DFT results

1. RbKTl2BrCl3 in Pm: PET-MAD-S 1.6 (machine-learned potential) cell volume 277.3 Å³, number of atoms in the cell 8
2. 1T-PtS2 in P-3m1: rVV10 unit cell volume 57.29 Å³, number of atoms in the cell 3
3. CsSnF5 in Cm: r2SCAN meta-GGA cell volume V (14 atoms) 230.4 Å³, volume per atom 16.46 Å³
4. Mg3PdPt in Cmcm: r2SCAN meta-GGA cell volume (20 atoms) 333.8 Å³
5. Al3Ni2 in R-3m: DFT (PBEsol) unit cell volume (hexagonal axes) 194.6 Å³, number of formula units Z 3
6. Nb3Hg2 in I4/mmm: HSE06 hybrid DFT unit-cell volume (10 atoms) 190.7 Å³
7. Cd2SeTe in P3m1: DFT (PBE) unit cell volume 132.0 Å³, number of formula units Z 1
8. MgCd3S4 in P-4m2: vdW-DF2 volume of the conventional unit cell 214.3 Å³, number of formula units Z 1